DFT results

hexagonal ZrMn₆Ge₅Sb in P6̄m2 by r²SCAN => distance between the nearest manganese and germanium atoms 2.51 angstrom, distance between the nearest manganese and antimony atoms 2.62 angstrom, distance between the nearest zirconium and germanium atoms 2.78 angstrom
Am4ZrO10 in R-3m by r²SCAN => distance between the nearest zirconium and oxygen atoms 2.17 angstrom, distance between the nearest americium and oxygen atoms 2.31 angstrom
tetragonal SrMgIn in P4/nmm by r²SCAN => distance between the nearest magnesium and indium atoms 3.00 angstrom, distance between the nearest strontium and indium atoms 3.53 angstrom
orthorhombic CrPo₂ in Pnnm by r2SCAN+rVV10 => distance between the nearest chromium and polonium atoms 2.84 angstrom
Sc2IrSi in Amm2 by r²SCAN => distance between the nearest iridium and silicon atoms 2.42 angstrom, distance between the nearest scandium and iridium atoms 2.78 angstrom
La3MnAlS7 in P63 by r²SCAN => distance between the nearest aluminum and sulfur atoms 2.22 angstrom, distance between the nearest manganese and sulfur atoms 2.56 angstrom, distance between the nearest lanthanum and sulfur atoms 2.87 angstrom
monoclinic Tl₂Ti₂O₇ in C2/m by r²SCAN => distance between the nearest titanium and oxygen atoms 1.81 angstrom, distance between the nearest thallium and oxygen atoms 2.20 angstrom
monoclinic Sc₄GeTe₂Se in P2/m by r²SCAN => distance between the nearest scandium and germanium atoms 2.67 angstrom, distance between the nearest scandium and selenium atoms 2.75 angstrom, distance between the nearest scandium and tellurium atoms 2.94 angstrom
trigonal Rb₃Ag₂HgBr₉ in P3̄m1 by r2SCAN+rVV10 => distance between the nearest silver and bromine atoms 2.66 angstrom, distance between the nearest mercury and bromine atoms 2.73 angstrom, distance between the nearest rubidium and bromine atoms 3.79 angstrom
tetragonal LaBi₂Sb in P4/mmm by r2SCAN+rVV10 => nearest-neighbour Bi–Bi distance 3.39 angstrom, distance between the nearest lanthanum and antimony atoms 3.39 angstrom
tetragonal Sc₃Ru₂Au in P4/mmm by r²SCAN => distance between the nearest scandium and ruthenium atoms 2.73 angstrom, distance between the nearest scandium and gold atoms 2.91 angstrom
Sr2MnPd3Ge4 in P-4m2 by r²SCAN => distance between the nearest palladium and germanium atoms 2.54 angstrom, distance between the nearest manganese and germanium atoms 2.56 angstrom, distance between the nearest strontium and palladium atoms 3.34 angstrom
AgZnSn in C2/m by r²SCAN => nearest-neighbour Zn–Zn distance 2.63 angstrom, nearest-neighbour Ag–Ag distance 2.76 angstrom, distance between the nearest zinc and tin atoms 2.85 angstrom
monoclinic MgRh₂Zn₈ in C2/m by r²SCAN => nearest-neighbour Zn–Zn distance 2.48 angstrom, distance between the nearest rhodium and zinc atoms 2.52 angstrom, distance between the nearest magnesium and zinc atoms 2.76 angstrom
rhombohedral TiSbS₂ in R3̄m by r²SCAN => distance between the nearest titanium and sulfur atoms 2.43 angstrom, distance between the nearest antimony and sulfur atoms 2.75 angstrom
monoclinic EuUBr₆ in C2/c by r2SCAN+rVV10 => distance between the nearest uranium and bromine atoms 2.81 angstrom, distance between the nearest europium and bromine atoms 2.95 angstrom
trigonal La₃Rh₄Bi₂Sb₂ in P3̄m1 by r²SCAN => distance between the nearest rhodium and antimony atoms 2.71 angstrom, distance between the nearest rhodium and bismuth atoms 2.76 angstrom, distance between the nearest lanthanum and rhodium atoms 3.02 angstrom
tetragonal LaPdGaGe₂ in I4̄m2 by r²SCAN => nearest-neighbour Ge–Ge distance 2.50 angstrom, distance between the nearest gallium and germanium atoms 2.57 angstrom, distance between the nearest palladium and germanium atoms 2.57 angstrom, distance between the nearest lanthanum and germanium atoms 3.35 angstrom
monoclinic Ba₃Sr₂Pt₂ in C2/m by r²SCAN => distance between the nearest strontium and platinum atoms 3.04 angstrom, distance between the nearest barium and platinum atoms 3.28 angstrom
hexagonal Sm₂OSeF₂ in P6₃/m by r²SCAN => distance between the nearest samarium and oxygen atoms 2.31 angstrom, distance between the nearest samarium and fluorine atoms 2.40 angstrom, distance between the nearest samarium and selenium atoms 3.08 angstrom
tetragonal Fe₄RuIr₃ in I4/mmm by r²SCAN => distance between the nearest iron and iridium atoms 2.57 angstrom, distance between the nearest iron and ruthenium atoms 2.57 angstrom
monoclinic Co₃Ir₂ in C2/m by r²SCAN => nearest-neighbour Co–Co distance 2.55 angstrom, distance between the nearest cobalt and iridium atoms 2.56 angstrom
monoclinic GaSnS₃ in P2₁ by r2SCAN+rVV10 => distance between the nearest gallium and sulfur atoms 2.25 angstrom, distance between the nearest tin and sulfur atoms 2.61 angstrom
monoclinic Ni₅Pd₂Pt₅ in C2/m by r²SCAN => distance between the nearest nickel and platinum atoms 2.60 angstrom, distance between the nearest nickel and palladium atoms 2.62 angstrom
tetragonal Fe₂AlSi in P4/mmm by r²SCAN => distance between the nearest iron and silicon atoms 2.36 angstrom, distance between the nearest iron and aluminum atoms 2.46 angstrom
monoclinic CoPtGe₂ in P2₁/m by r²SCAN => distance between the nearest cobalt and germanium atoms 2.31 angstrom, distance between the nearest platinum and germanium atoms 2.50 angstrom
monoclinic FeTaSe₃ in P2₁/m by r2SCAN+rVV10 => distance between the nearest iron and selenium atoms 2.36 angstrom, distance between the nearest tantalum and selenium atoms 2.57 angstrom
cubic LaIn₇ in Fm3̄m by r²SCAN => nearest-neighbour In–In distance 3.37 angstrom, distance between the nearest lanthanum and indium atoms 3.37 angstrom
hexagonal Y₃Pd₂Sn₃ in P6̄2m by r²SCAN => distance between the nearest palladium and tin atoms 2.89 angstrom, distance between the nearest yttrium and palladium atoms 2.99 angstrom
LaCoRuO6 in P312 by r2SCAN+U => distance between the nearest cobalt and oxygen atoms 1.88 angstrom, distance between the nearest ruthenium and oxygen atoms 1.91 angstrom, distance between the nearest lanthanum and oxygen atoms 2.43 angstrom
pyrite-type SiAs₂ by r²SCAN => nearest-neighbour As–As distance 2.40 angstrom, distance between the nearest silicon and arsenic atoms 2.53 angstrom
K6MgBr8 in Fm-3m by r2SCAN+rVV10 => distance between the nearest magnesium and bromine atoms 2.73 angstrom, distance between the nearest potassium and bromine atoms 3.23 angstrom